Computed values

r2SCAN+rVV10 run on lithium thallium rhenium chloride (Li2TlReCl8) (space group No. 2) finished: closest Li–Cl contact distance = 2.33 angstrom, closest Re–Cl contact distance = 2.33 angstrom, closest Tl–Cl contact distance = 2.78 angstrom
r2SCAN meta-GGA run on Rb2CdPuO6 (space group Fm-3m) finished: unscreened plasma energy of the conduction electrons = 1.93 eV, position of the lowest plasmon resonance = 1.12 eV, width of the transparent window on the high-energy side of the plasmon = 1.11 eV, solar absorptivity of the opaque material = 77 %, luminous transmittance of a 10 nm thick film = 80 %, mean interband ε″ (800–2500 nm) = 2.6
r2SCAN+U+rVV10 run on (NH4)2Mn3(P2O7)2·2H2O (space group No. 14) finished: incompressibility = 57 GPa
r2SCAN meta-GGA run on Ti-Nb-Mn-Co compound TiNbMnCo (space group No. 99) finished: absorptive part of the interband relative permittivity at 0.5 eV = 45, absorptive part of the interband relative permittivity at 0.75 eV = 20, absorptive part of the interband relative permittivity at 1 eV = 23, absorptive part of the interband relative permittivity at 1.25 eV = 20, absorptive part of the interband relative permittivity at 1.5 eV = 24, absorptive part of the interband relative permittivity at 2 eV = 30
r2SCAN meta-GGA run on Ta-Mn compound Ta2Mn (space group No. 139) finished: stiffness coefficient c11 = 430 GPa, stiffness coefficient c12 = 124 GPa, stiffness coefficient c13 = 159 GPa, stiffness coefficient c33 = 379 GPa, stiffness coefficient c44 = 103 GPa, stiffness coefficient c66 = 90.3 GPa
r2SCAN+rVV10 run on silver manganese indium selenide (AgMn2InSe4) (space group No. 121) finished: largest magnetic moment from the spin density integrated over an atomic sphere = 4.23 μB, splitting between spin-up and spin-down bands averaged over the top 1 eV of filled states = 0.030 eV, mean spin-splitting energy over the first 1 eV of the unoccupied bands = 0.003 eV, stabilization energy of the best altermagnetic state over the best competing magnetic state = 6.2 meV per magnetic atom
r2SCAN meta-GGA run on CmHTe (space group No. 187) finished: enthalpy of formation = -1.26 eV atom⁻¹
r2SCAN meta-GGA run on Sc-Pt-Al compound Sc2PtAl3 (space group No. 194) finished: mean atomic volume = 17.3 A^3/atom
r2SCAN+rVV10 run on ZnSbO3F (space group Immm) finished: shear modulus G = 77 GPa, Young's modulus (Y) = 202 GPa
r2SCAN meta-GGA run on lithium beryllium aluminum sulfide (LiBe2AlS4) (space group No. 7), temperature: 500 finished: κL,c(500 K) from DFT (r2SCAN) + phonon BTE = 14.14 W m-1 K-1
r2SCAN shifted to the HSE06 gap run on tetragonal SrZrO3 (space group No. 140) finished: no(589 nm) = 2.02, nc(589 nm) = 2.04
r2SCAN meta-GGA run on Na2AgTiF8 (space group Cmmm) finished: energy above the ground-state hull = 37 meV per atom, E_coh = 4.29 eV atom⁻¹, ρ = 3.53 g/cm^3
DFT (PBEsol) run on Sr-Zn-In-Ga compound SrZn2InGa (space group No. 107) finished: elastic constant C33 = 88.80 GPa, elastic constant C44 = 19.99 GPa, isotropically averaged Drude plasma energy = 5.773 eV, free-carrier plasma energy in the ab plane = 5.517 eV, ħω_p,c = 6.254 eV, ⟨ρλ⟩ (orientational average) = 13.71 10⁻¹⁶ Ω m²
r2SCAN meta-GGA run on SnPbMg2SeTe3 (space group No. 6) finished: mean atomic volume = 33.5 A^3/atom
r2SCAN+SOC run on Ag3TaTe2Se2 (space group No. 35), conduction electrons finished: Seebeck coefficient S at T = 600 K and doping concentration 1e+18 cm⁻³ = -686 μV/K, Seebeck coefficient S at T = 600 K and doping concentration 1e+19 cm⁻³ = -488 μV/K, Seebeck coefficient S at T = 600 K and doping concentration 1e+20 cm⁻³ = -292 μV/K, Seebeck coefficient S at T = 600 K and doping concentration 1e+21 cm⁻³ = -107 μV/K
r2SCAN+rVV10 run on radium cadmium phosphide (RaCd2P2) (space group No. 164) finished: enthalpy of formation = -0.68 eV atom⁻¹